- HRbS [P2₁/m]: r²SCAN+rVV10 unit cell volume 153.6 Å³, number of formula units Z 2
- CaTiPt2Sn [I-4m2]: hybrid DFT (HSE06) volume of the conventional unit cell (Z = 2) 205.9 Å³
- LaPtSn3 [I4mm]: N12 unit cell volume (10 atoms) 250.0 Å³
- Al₃Se₆Y [P2/m]: r²SCAN+rVV10 volume of the unit cell (20 atoms) 541.4 Å³
- MnO₂₈P₈Zr₃ [P1]: HSEsol unit cell volume (40 atoms) 552.8 Å³
- AgCl₆CrCs₂ double perovskite [Fm3̄m]: r²SCAN+rVV10 volume of the unit cell (40 atoms) 1043 Å³
- Be3ZnTe4 [P-43m]: hybrid DFT (HSE06) cell volume V (8 atoms) 191.3 Å³
- layered CoLiO₂ [R3̄m]: PET-MAD-S 1.6 (machine-learned potential) unit cell volume (hexagonal axes, Z = 3) 95.93 Å³, volume per atom 7.994 Å³
- Ag₃Au₂Sc₂ [C2/m]: DFT (r2SCAN) volume of the unit cell 254.9 Å³, number of formula units Z 2
- B14Se2S3 [Cm]: r²SCAN+rVV10 cell volume 457.9 Å³, number of formula units Z 2
- AlGa₂InO₆ [R3̄]: r²SCAN+D4 cell volume V (hexagonal axes, 30 atoms) 312.1 Å³
- LiIn [Fd-3m]: DFT (PBEsol) cell volume V (16 atoms) 311.3 Å³
- hcp Cr [P6₃/mmc]: DFT (r2SCAN) volume of the conventional unit cell (2 atoms) 23.16 Å³
- Mo₅Nb [Cmmm]: DFT (LDA) conventional cell volume 185.4 Å³, number of formula units Z 2
- Ag₂HfSe₅Sr₂ [C2/m]: hybrid DFT (HSE06) unit cell volume 507.3 Å³, number of atoms in the cell 20
- CuHg2InS4 [Cm]: DFT (PBEsol) volume of the unit cell (Z = 2) 366.7 Å³